First-principles data

With r2SCAN with HSE06 band edges, we obtain for Sn_Sb in Li3HoSb2 in P-3m1 (in the growth that favours it most) (remark: further charges may be stable) a formation energy with the Fermi level at midgap of 0.06 eV. Calculations on O_S in HP2-SiS2 in P21/c (site 4e at 0.41 0.14 0.58, in the growth that favours it most) with r2SCAN with HSE06 band edges yield a formation energy with the Fermi level at midgap of 0.53 eV. Calculations on interstitial H in Cu3Ga3Te4Se2 in C2 (in the growth that favours it most) with r2SCAN+rVV10 with HSE06 band edges yield a formation energy with the Fermi level at midgap of 1.92 eV. Calculations on P_Si in Ca5Si2N6 in C2/m (site 4i at 0.35 0 0.93, in the growth that favours it most) with r2SCAN with HSE06 band edges (remark: further charges may be stable) yield a formation energy with the Fermi level at midgap of 0.30 eV.